First-principles data

Q: What does DFT (PBEsol) give for CsCl-type TlI (Pm-3m)?
A: The unit cell volume is 70.76 Å³ and the number of formula units Z is 1.

Q: What does r2SCAN meta-GGA give for Ta5Sb (P2/m)?
A: The unit cell volume is 110.4 Å³ and the number of atoms in the cell is 6.

Task: estimate the r2SCAN+rVV10 result for LiZnBN2 (I-4m2).
Answer: unit cell volume (Z = 2) 119.3 Å³

Task: estimate the r2SCAN meta-GGA result for Mo2Al3 (I4/mmm).
Answer: unit cell volume (Z = 2) 152.7 Å³

Q: What does HSE06 hybrid DFT give for SrCaPd6Ga (Cm)?
A: The unit cell volume (18 atoms) is 338.2 Å³ and the volume per atom is 18.79 Å³.

Q: What does DFT (PBEsol) give for Sc2InGa2N5 (C2/m)?
A: The unit cell volume is 215.7 Å³ and the number of formula units Z is 2.

Q: What does DFT (PBE) give for La2PtSi6 (Amm2)?
A: The unit cell volume is 374.6 Å³, the number of atoms in the cell is 18 and the volume per atom is 20.81 Å³.

Task: estimate the DFT (PBE) result for LaGaAl2Sb4 (Cm).
Answer: unit cell volume 499.2 Å³ and number of atoms in the cell 16

Q: What does r2SCAN meta-GGA give for TaW2Mo3P2 (I222)?
A: The unit cell volume is 473.0 Å³ and the number of atoms in the cell is 32.

Task: estimate the PET-OMAD-S (machine-learned potential) result for ordered Ba0.5Ca0.5ZnPb (P-3m1).
Answer: unit cell volume 165.8 Å³ and number of atoms in the cell 6

Q: What does DFT-LDA give for ordered Zr0.5Ti0.5N (P-3m1)?
A: The unit cell volume is 82.66 Å³ and the number of atoms in the cell is 8.

Task: estimate the r2SCAN meta-GGA result for orthorhombic perovskite MgTiO3 (Pnma).
Answer: unit cell volume (Z = 4) 196.7 Å³ and volume per atom 9.833 Å³

Q: What does r2SCAN+rVV10 give for RuCo4Al5 (P4/mmm)?
A: The unit cell volume is 116.4 Å³ and the number of formula units Z is 1.

Task: estimate the SevenNet-0 (machine-learned potential) result for HfZr2N3 (P-3m1).
Answer: unit cell volume (Z = 1) 72.59 Å³ and volume per atom 12.10 Å³

Task: estimate the DFT (PBEsol) result for Mn4Fe2GeSi (P-4m2) (remark: doubtful).
Answer: unit cell volume 87.95 Å³, number of formula units Z 1 and volume per atom 10.99 Å³

Task: estimate the r2SCAN+rVV10 result for La6As2Se3S (C2/m).
Answer: unit cell volume 674.2 Å³ and number of atoms in the cell 24

Task: estimate the r2SCAN meta-GGA result for Mn2InGe (P4/mmm) (remark: doubtful: it relaxed to a cell whose proportions differ from the given one's by over 8%).
Answer: unit cell volume (Z = 1) 68.34 Å³

Task: estimate the MACE-MPA-0 (machine-learned potential) result for ordered CdAl0.5In1.5O4 (R-3m).
Answer: unit cell volume (hexagonal axes, 42 atoms) 566.5 Å³ and volume per atom 13.49 Å³

Task: estimate the vdW-DF2 result for Al3P2As (P6_3mc).
Answer: unit cell volume (12 atoms) 276.3 Å³

Q: What does PET-OMat-S (machine-learned potential) give for Ca3Mg (Fm-3m)?
A: The unit cell volume (Z = 4) is 569.3 Å³.

Task: estimate the DFT (PBEsol) result for CdZn2Te3 (Cmc2_1).
Answer: unit cell volume 715.8 Å³ and number of formula units Z 4

Task: estimate the TM result for Ag2Ga2SSe3 (C2).
Answer: unit cell volume 369.2 Å³ and number of formula units Z 2

Task: estimate the PBE+D3(BJ) result for ordered AlP0.5As0.5 (R3m).
Answer: unit cell volume (hexagonal axes, 12 atoms) 258.2 Å³

Task: estimate the r2SCAN+U result for LaMnHfO5 (Pc).
Answer: unit cell volume 417.3 Å³, number of atoms in the cell 32 and volume per atom 13.04 Å³

Task: estimate the WC result for ordered HfGe0.5Sn0.5 (R3m).
Answer: unit cell volume (hexagonal axes, 12 atoms) 262.7 Å³

Q: What does TM give for PdCd (Pm-3m)?
A: The unit cell volume is 33.50 Å³ and the number of atoms in the cell is 2.

Task: estimate the r2SCAN meta-GGA result for AgPtTeO6 (C2/c).
Answer: unit cell volume 452.2 Å³, number of atoms in the cell 36 and volume per atom 12.56 Å³

Task: estimate the HSE06 hybrid DFT result for InSeBr (R3m).
Answer: unit cell volume (hexagonal axes) 291.2 Å³ and number of formula units Z 3

Task: estimate the DFT-LDA result for Cs2SrPb2Se2S2 (C2/m).
Answer: unit cell volume (Z = 2) 573.3 Å³ and volume per atom 31.85 Å³

Task: estimate the DFT (PBEsol) result for Sr2Pd2Al (Fdd2).
Answer: unit cell volume (40 atoms) 957.4 Å³ and volume per atom 23.93 Å³

Q: What does DFT (PBE) give for zinc-blende CdTe (F-43m)?
A: The unit cell volume (8 atoms) is 291.4 Å³.

Task: estimate the HSE06 hybrid DFT result for Zr4PdPtSi4 (C2/m).
Answer: unit cell volume (Z = 2) 336.6 Å³ and volume per atom 16.83 Å³